{"formula": "Au3K3Sb2", "sg": "R-3m, No. 166", "xc": "r²SCAN+rVV10", "conventional cell volume (hexagonal axes, Z = 3) [Å³]": 707.8}
{"formula": "MgSe2", "sg": "P6_3/mmc, No. 194", "xc": "PET-OMAD-S (machine-learned potential)", "conventional cell volume (6 atoms) [Å³]": 146.3, "volume per atom [Å³]": 24.39}
{"formula": "SnHf2C MAX phase", "sg": "P6_3/mmc, No. 194", "xc": "DFT-PBEsol", "conventional cell volume (Z = 2) [Å³]": 135.6}
{"formula": "Mg3Cu3As4", "sg": "P-43m", "xc": "DFT-PBEsol", "conventional cell volume [Å³]": 195.1, "number of atoms in the cell": 10, "volume per atom [Å³]": 19.51}